Computed values

| Formula | Space group | Method | Remark | Ratio of the lattice thermal conductivity in r2SCAN at 300 K in the best direction to that in the worst | Lattice thermal conductivity in r2SCAN at 300 K in the worst direction [W/(m K)] | Mean lattice thermal conductivity at 300 K by the Boltzmann equation in r2SCAN [W/(m K)] |
|---|---|---|---|---|---|---|
| GdS2 (gadolinium disulfide) | P2_1/c, #14 | Boltzmann equation in r2SCAN | without scattering by spins | 1.17 | 2.58 | 2.84 |